We ran r2SCAN+rVV10, quasi-harmonic to first order, at constant pressure, with the electrons' part, if any on Ag$_{2}$Sc$_{3}$AsTe$_{4}$ (#166) and found that its heat capacity at constant pressure at 300 K (r2SCAN) is 249 J/(mol K).
When TiMo$_{2}$AlC$_{2}$ (#194) is calculated with r2SCAN, quasi-harmonic to first order, at constant pressure, with the electrons' part, if any, the heat capacity at constant pressure at 300 K (r2SCAN) is 117.6 J/(mol K).
We ran r2SCAN, quasi-harmonic to first order, at constant pressure, with the electrons' part, if any on Ni2HgAl3 (R-3m) and found that its heat capacity at constant pressure at 300 K (r2SCAN) is 138.6 J/(mol K).